Simulation summary

Compound; Symmetry; Functional; Remark; Result
RuPtGa₂; P4/mmm; DFT (r2SCAN); -; "energy width ΔE of the hyperbolic window 0.00 eV; mean imaginary dielectric constant ε₂ due to interband transitions at wavelengths of 800 to 2500 nm 18"
Pb₃HgSTe₃; R3m; DFT (r2SCAN); doubtful: it includes the strain energy of another functional's geometry; formation energy from the elements -0.39 eV atom⁻¹